Simulation summary

| crystal | space group | system | method | remark | result |
|---|---|---|---|---|---|
| YBO3 | R-3c | - | PBEsol | without LO-TO splitting | highest phonon wavenumber at q = 0 (without LO–TO splitting) 1224 cm⁻¹ |
| GaN (10-10) with a VRh₃ overlayer | - | - | r²SCAN | - | interfacial energy γ 1.93 J/m2 |
| Pd2Cd | C2/m | - | PET-OMat-S (machine-learned potential) | - | mean atomic volume 17 Å3/atom |
| CaAgGaF₆ | P-31c | n-type carriers | HSE06 + SOC | - | Seebeck coefficient at 600 K and a carrier concentration of 1e+18 cm⁻³ -504 μV K⁻¹; Seebeck coefficient at 600 K and a carrier concentration of 1e+19 cm⁻³ -307 μV K⁻¹; Seebeck coefficient at 600 K and a carrier concentration of 1e+20 cm⁻³ -132 μV K⁻¹ |
| Cs₃ClBr₂ (10-10) | P-3m1 | 17.4 Å thick | vdW-DF3-opt2 | - | theoretical smallest direct gap 3.296 eV |
| Pt₂Sn | I4/mmm | - | r²SCAN | - | interband contribution to ε2 at 0.5 eV 26; interband contribution to ε2 at 0.75 eV 19; interband contribution to ε2 at 1 eV 11; interband contribution to ε2 at 1.25 eV 8.6; interband contribution to ε2 at 1.5 eV 9.4; interband contribution to ε2 at 2 eV 14 |
| Hf₂PtAl₃ | P6₃/mmc | - | r²SCAN | - | volume dependence of the magnetic moment, ∂ln m/∂ln V 1.35; bulk modulus under hydrostatic loading 153 GPa |
| K4PaNb3O12 | Im-3m | - | r²SCAN | - | energy above hull (E_hull) 38 meV per atom; atomization energy per atom 6.05 eV per atom; crystal density 5.21 g/cm³; ΔHf (incl. SOC) -2.894 eV per atom |